First-principles data

Within r2SCAN meta-GGA, ScMgRh2Ga2 [P-3m1] is found to have a hull distance of 61 meV per atom, an energy of cohesion of 4.45 eV/atom, a DOS at the Fermi level of 0.25 per eV per atom, a bare Sommerfeld coefficient of 3.54 mJ/(mol K²) and a ρ of 7.28 g/cm3.
ordered AmSe1.75S0.25 [P1] was studied in r2SCAN meta-GGA, where its hull distance equals 4 meV per atom, its energy of cohesion equals 4.06 eV/atom, its DOS at the Fermi level equals 0.98 per eV per atom, its bare Sommerfeld coefficient equals 6.90 mJ/(mol K²), its ρ equals 9.01 g/cm3 and its E_form (SOC) equals -1.601 eV/atom.
Ti4Fe5Al [P4/mmm] was studied in r2SCAN meta-GGA, where its hull distance equals 50 meV per atom, its energy of cohesion equals 4.79 eV/atom, its DOS at the Fermi level equals 0.22 per eV per atom, its bare Sommerfeld coefficient equals 5.3 mJ/(mol K²) and its ρ equals 6.65 g/cm3.
Zr2AlAs [Amm2] was studied in r2SCAN meta-GGA, where its hull distance equals 93 meV per atom, its energy of cohesion equals 5.35 eV/atom, its DOS at the Fermi level equals 0.27 per eV per atom, its bare Sommerfeld coefficient equals 2.56 mJ/(mol K²) and its ρ equals 6.25 g/cm3.